DFT results

1. Nb4Rh5As5 [I-4, No. 82]: r2SCAN niobium electric field gradient (Vzz) 1.21 ×10²¹ V/m², Nb-site field-gradient asymmetry parameter 0.52, Nb quadrupolar coupling magnitude 9.35 MHz, highest Nb NQR frequency 1.52 MHz